formula	symmetry	case	method	remark	result
LaPt2B	P6222	electrons	r2SCAN + SOC	The undoped crystal's own electrons and holes change the coefficient by 10 μV/K or more up to 10²¹ per cm³ at 300 K, up to 10²¹ at 600 K and up to 10²¹ at 900 K, and the second set's often at heavier doping and lower temperature too. Those values hang on the overlap, and on giving electrons and holes the same relaxation time. r2SCAN can close a real gap. HSE06 gives these bands no gap	Seebeck coefficient at room temperature and a carrier concentration of 1e+18 cm⁻³ 0 uV/K; Seebeck coefficient at room temperature and a carrier concentration of 1e+19 cm⁻³ 0 uV/K; Seebeck coefficient at room temperature and a carrier concentration of 1e+20 cm⁻³ 0 uV/K; Seebeck coefficient at room temperature and a carrier concentration of 1e+21 cm⁻³ -1 uV/K
NbFeGa	P$\bar{6}$2m, no. 189	-	r2SCAN + SOC	-	orbital moment per Nb atom (M ∥ c) -0.007 μ_B; μ$_{orb}$ of Nb (spins ∥ [1 $\bar{1}$ 0]) -0.003 μ_B
LiSr3CdAsS3	R3m	-	r²SCAN	-	ΔH$_f$ -1.81 eV/atom
Y$_4$SiO$_8$	C2/m, no. 12	-	HSE06@PBE	-	computed E$_g$^dir 5.282 eV
Hf$_3$Zr$_4$	P6$_3$/m, no. 176	-	r²SCAN	-	Hf 5d partial density of states at the Fermi level per eV per Hf atom 0.59; Zr 4d partial density of states at the Fermi level per eV per Zr atom 0.68
Sm3AuO6	P-1	-	r²SCAN	4f levels left out	energy above hull (E$_{hull}$) 0.0 meV atom⁻¹; calculated density 8.55 g/cm3; formation energy per atom including spin-orbit coupling -2.921 eV/atom
MgHg$_2$Te$_3$	Cmc2$_1$, no. 36	-	r2SCAN+rVV10	-	energy above hull (E$_{hull}$) 18 meV atom⁻¹; cohesive energy 2.23 eV/atom; calculated density 6.53 g/cm3; formation energy per atom including spin-orbit coupling -0.440 eV/atom
Ti$_3$Pd$_2$Al$_2$	R$\bar{3}$m, no. 166	-	r²SCAN	-	shear modulus 39.3 GPa; Young's modulus 107 GPa; Poisson coefficient 0.36; calculated density 6.18 g/cm3; B 130 GPa; universal anisotropy factor A$_U$ 9.6
Pb$_3$ZnSeTe$_3$	Amm2, no. 38	-	HLE16	-	computed energy gap 1.61 eV
Li$_2$HgZnCl$_6$	R3, no. 146	-	r²SCAN	-	computed minimum direct band gap with spin-orbit coupling 2.75 eV
AgAu$_5$Zn$_6$	Immm, no. 71	-	r²SCAN	-	real part of the dielectric function at 633 nm -13; imaginary part of the dielectric function at 633 nm 11
Pt$_2$In$_3$	P$\bar{3}$m1, no. 164	-	PBEsol + SOC	-	plasma energy ħω_p along a 5.5 eV; ħω_p,c 3.8 eV
wolframite-type ScNbO4	P2/c	electrons	HSE06 + SOC	-	Seebeck coefficient at 600 K and a carrier concentration of 1e+18 cm⁻³ -780 uV/K; Seebeck coefficient at 600 K and a carrier concentration of 1e+19 cm⁻³ -582 uV/K; Seebeck coefficient at 600 K and a carrier concentration of 1e+20 cm⁻³ -388 uV/K; Seebeck coefficient at 600 K and a carrier concentration of 1e+21 cm⁻³ -210 uV/K
Sr$_2$Au$_3$GaAl$_4$	P$\bar{4}$m2, no. 115	-	r²SCAN	-	C$_{11}$ 129 GPa; C$_{12}$ 37.4 GPa; C$_{13}$ 64.2 GPa; C$_{33}$ 119 GPa; C$_{44}$ 28.5 GPa; C$_{66}$ 25.8 GPa
TaSi$_2$(10$\bar{1}$0) (P6$_4$22)/Sc$_2$C(01$\bar{1}$1) (P$\bar{3}$m1)	-	-	r2SCAN+rVV10	-	work of separation W$_{sep}$ 3.24 J/m^2; smallest cross-interface atomic separation 1.83 Å; contact potential difference (CPD) 1.39 eV
Rh$_5$Zn$_2$GaB$_2$	P4/mbm, no. 127	-	r²SCAN	-	V/N 12.3 Å³ per atom